Calculated properties

| compound | symmetry | functional | unscreened Drude plasma energy [eV] | smallest principal value of unscreened ħω_p [eV] | lowest bulk plasmon energy [eV] | −ε_1/ε_2 at 633 nm | α_s (opaque sample) [%] | visible transmittance T_vis at a film thickness of 10 nm [%] |
|---|---|---|---|---|---|---|---|---|
| Pd₈SiBi₂ | C2/m, monoclinic | DFT (r2SCAN) | 4.33 | 3.27 | 12.27 | 0.31 | 38 | 29 |
| SnPtYb | P6̄2m, hexagonal | DFT (r2SCAN) | 3.13 | 2.84 | 14.42 | 0.05 | 46 | 30 |